compound & symmetry & theory & result \\
\hline
monoclinic K$_{2}$(H$_{2}$O$_{2}$)(C$_{2}$O$_{4}$) & No. 15 & r2SCAN & electron DOS effective mass 12 m_e; electron effective density of states (Nc) at room temperature 1.1e+21 per cm³; E$_{CB2}$ − E$_{CB1}$ 0.00 eV; hole effective mass m$_{h}$* 18 m_e; hole DOS effective mass 22 m_e; valence band effective density of states N$_{v}$ at room temperature 2.6e+21 per cm³ \\
trigonal CsTlRuCl$_{6}$ & No. 149 & r2SCAN+rVV10 & electron DOS effective mass 4.5 m_e; electron effective density of states (Nc) at room temperature 2.4e+20 per cm³; E$_{CB2}$ − E$_{CB1}$ 1.55 eV; hole effective mass m$_{h}$* 10 m_e; hole DOS effective mass 19 m_e; valence band effective density of states N$_{v}$ at room temperature 2.1e+21 per cm³ \\
tetragonal InVI$_{2}$F & No. 123 & r2SCAN+U+rVV10 & electron DOS effective mass 0.22 m_e; electron effective density of states (Nc) at room temperature 2.6e+18 per cm³; separation between the lowest conduction band and the next one of the same spin 1.19 eV; hole effective mass m$_{h}$* 0.39 m_e; hole DOS effective mass 0.36 m_e; valence band effective density of states N$_{v}$ at room temperature 5.3e+18 per cm³ \\
hexagonal ScInO$_{3}$ & No. 194 & r2SCAN & electron DOS effective mass 0.32 m_e; electron effective density of states (Nc) at room temperature 4.5e+18 per cm³; E$_{CB2}$ − E$_{CB1}$ 1.05 eV; hole effective mass m$_{h}$* 2.1 m_e; hole DOS effective mass 7.1 m_e; valence band effective density of states N$_{v}$ at room temperature 4.7e+20 per cm³ \\
tetragonal KTl$_{2}$TaSe$_{4}$ & No. 121 & r2SCAN+rVV10 & electron DOS effective mass 2.6 m_e; electron effective density of states (Nc) at room temperature 1.1e+20 per cm³; E$_{CB2}$ − E$_{CB1}$ 0.01 eV; hole effective mass m$_{h}$* 0.63 m_e; hole DOS effective mass 1.4 m_e; valence band effective density of states N$_{v}$ at room temperature 4.2e+19 per cm³ \\
KNa(SH)2 & C2/m & r2SCAN+rVV10 & electron DOS effective mass 0.37 m_e; electron effective density of states (Nc) at room temperature 5.7e+18 per cm³; E$_{CB2}$ − E$_{CB1}$ 0.85 eV; hole effective mass m$_{h}$* 1.1 m_e; hole DOS effective mass 1.9 m_e; valence band effective density of states N$_{v}$ at room temperature 6.4e+19 per cm³ \\
orthorhombic BaGd$_{2}$Se$_{4}$ & No. 62 & r2SCAN+rVV10 & electron DOS effective mass 0.38 m_e; electron effective density of states (Nc) at room temperature 6e+18 per cm³; separation between the lowest conduction band and the next one of the same spin 0.22 eV; energy separation to the opposite-spin conduction band minimum 0.09 eV; hole effective mass m$_{h}$* 0.87 m_e; hole DOS effective mass 0.96 m_e \\
C6H11NO & C2/c & r2SCAN+rVV10 & electron DOS effective mass 2.0 m_e; electron effective density of states (Nc) at room temperature 7.2e+19 per cm³; E$_{CB2}$ − E$_{CB1}$ 0.17 eV; hole effective mass m$_{h}$* 7.2 m_e; hole DOS effective mass 5.9 m_e; valence band effective density of states N$_{v}$ at room temperature 3.6e+20 per cm³ \\
monoclinic AgTiWO$_{6}$ & No. 15 & r2SCAN & electron DOS effective mass 4.1 m_e; electron effective density of states (Nc) at room temperature 2.1e+20 per cm³; separation between the lowest conduction band and the next one of the same spin 0.00 eV; hole effective mass m$_{h}$* 1.5 m_e; hole DOS effective mass 2.5 m_e; valence band effective density of states N$_{v}$ at room temperature 1e+20 per cm³ \\
orthorhombic MgNiGeO$_{4}$ & No. 74 & r2SCAN+U & electron DOS effective mass 0.36 m_e; electron effective density of states (Nc) at room temperature 5.3e+18 per cm³; separation between the lowest conduction band and the next one of the same spin 0.65 eV; hole effective mass m$_{h}$* 2.1 m_e; hole DOS effective mass 4.4 m_e; valence band effective density of states N$_{v}$ at room temperature 2.3e+20 per cm³ \\
SrRuF6 & P-1 & r2SCAN & electron DOS effective mass 17 m_e; electron effective density of states (Nc) at room temperature 1.7e+21 per cm³; separation between the lowest conduction band and the next one of the same spin 0.00 eV; hole effective mass m$_{h}$* 49 m_e; hole DOS effective mass 25 m_e; valence band effective density of states N$_{v}$ at room temperature 3.1e+21 per cm³ \\
orthorhombic SrYAgSe$_{3}$ & No. 63 & r2SCAN+rVV10 & electron DOS effective mass 0.81 m_e; electron effective density of states (Nc) at room temperature 1.8e+19 per cm³; E$_{CB2}$ − E$_{CB1}$ 0.17 eV; hole effective mass m$_{h}$* 0.81 m_e; hole DOS effective mass 1.1 m_e; valence band effective density of states N$_{v}$ at room temperature 3e+19 per cm³ \\
monoclinic Cu$_{3}$In$_{2}$GaSe$_{6}$ & No. 5 & r2SCAN & electron DOS effective mass 0.044 m_e; electron effective density of states (Nc) at room temperature 2.3e+17 per cm³; E$_{CB2}$ − E$_{CB1}$ 1.39 eV; hole effective mass m$_{h}$* 0.80 m_e; hole DOS effective mass 1.5 m_e; valence band effective density of states N$_{v}$ at room temperature 4.4e+19 per cm³ \\
tetragonal Cs$_{3}$Pb$_{2}$I$_{2}$Br$_{5}$ & No. 139 & r2SCAN+rVV10 & electron DOS effective mass 0.77 m_e; electron effective density of states (Nc) at room temperature 1.7e+19 per cm³; E$_{CB2}$ − E$_{CB1}$ 0.00 eV; hole effective mass m$_{h}$* 0.37 m_e; hole DOS effective mass 0.75 m_e; valence band effective density of states N$_{v}$ at room temperature 1.6e+19 per cm³ \\
monoclinic C$_{12}$H$_{8}$CdCl$_{2}$N$_{2}$ & No. 15 & r2SCAN+rVV10 & electron DOS effective mass 3.7 m_e; electron effective density of states (Nc) at room temperature 1.8e+20 per cm³; E$_{CB2}$ − E$_{CB1}$ 0.00 eV; hole effective mass m$_{h}$* 9.7 m_e; hole DOS effective mass 8.5 m_e; valence band effective density of states N$_{v}$ at room temperature 6.2e+20 per cm³ \\
trigonal ErTmO$_{2}$S & No. 156 & r2SCAN & electron DOS effective mass 1.1 m_e; electron effective density of states (Nc) at room temperature 2.7e+19 per cm³; E$_{CB2}$ − E$_{CB1}$ 2.31 eV; hole effective mass m$_{h}$* 1.0 m_e; hole DOS effective mass 2.9 m_e; valence band effective density of states N$_{v}$ at room temperature 1.2e+20 per cm³ \\
triclinic C$_{15}$H$_{11}$BrO & No. 2 & r2SCAN+rVV10 & electron DOS effective mass 6.3 m_e; electron effective density of states (Nc) at room temperature 3.9e+20 per cm³; E$_{CB2}$ − E$_{CB1}$ 0.40 eV; hole effective mass m$_{h}$* 7.3 m_e; hole DOS effective mass 6.2 m_e; valence band effective density of states N$_{v}$ at room temperature 3.9e+20 per cm³ \\
layered antiperovskite Li$_{7}$O$_{2}$Br$_{3}$ & No. 139 & r2SCAN & electron DOS effective mass 0.47 m_e; electron effective density of states (Nc) at room temperature 8.1e+18 per cm³; E$_{CB2}$ − E$_{CB1}$ 1.11 eV; hole effective mass m$_{h}$* 2.4 m_e; hole DOS effective mass 6.4 m_e; valence band effective density of states N$_{v}$ at room temperature 4e+20 per cm³ \\
VO(AsO4) & Cc & r2SCAN & electron DOS effective mass 3.5 m_e; electron effective density of states (Nc) at room temperature 1.6e+20 per cm³; E$_{CB2}$ − E$_{CB1}$ 0.12 eV; hole effective mass m$_{h}$* 3.4 m_e; hole DOS effective mass 6.3 m_e; valence band effective density of states N$_{v}$ at room temperature 4e+20 per cm³ \\
triclinic Y$_{6}$O$_{5}$F$_{8}$ & No. 1 & r2SCAN & electron DOS effective mass 0.87 m_e; electron effective density of states (Nc) at room temperature 2.1e+19 per cm³; E$_{CB2}$ − E$_{CB1}$ 0.40 eV; hole effective mass m$_{h}$* 2.2 m_e; hole DOS effective mass 8.6 m_e; valence band effective density of states N$_{v}$ at room temperature 6.3e+20 per cm³ \\
orthorhombic Pb$_{3}$O$_{4}$ & No. 55 & r2SCAN & electron DOS effective mass 0.96 m_e; electron effective density of states (Nc) at room temperature 2.4e+19 per cm³; E$_{CB2}$ − E$_{CB1}$ 0.00 eV; hole effective mass m$_{h}$* 0.58 m_e; hole DOS effective mass 0.58 m_e; valence band effective density of states N$_{v}$ at room temperature 1.1e+19 per cm³ \\
monoclinic LiBaMnS$_{3}$ & No. 11 & r2SCAN & electron DOS effective mass 4.1 m_e; electron effective density of states (Nc) at room temperature 2.1e+20 per cm³; separation between the lowest conduction band and the next one of the same spin 0.00 eV; hole effective mass m$_{h}$* 2.2 m_e; hole DOS effective mass 3.4 m_e; valence band effective density of states N$_{v}$ at room temperature 1.6e+20 per cm³ \\
triclinic FeTiF$_{6}$ & No. 2 & r2SCAN+U & electron DOS effective mass 22 m_e; electron effective density of states (Nc) at room temperature 2.6e+21 per cm³; separation between the lowest conduction band and the next one of the same spin 0.00 eV; hole effective mass m$_{h}$* 25 m_e; hole DOS effective mass 21 m_e; valence band effective density of states N$_{v}$ at room temperature 2.4e+21 per cm³ \\
orthorhombic BaCuV$_{2}$O$_{7}$ & No. 62 & r2SCAN & electron DOS effective mass 6.5 m_e; electron effective density of states (Nc) at room temperature 4.2e+20 per cm³; separation between the lowest conduction band and the next one of the same spin 0.00 eV; energy separation to the opposite-spin conduction band minimum 1.22 eV; hole effective mass m$_{h}$* 27 m_e; hole DOS effective mass 16 m_e \\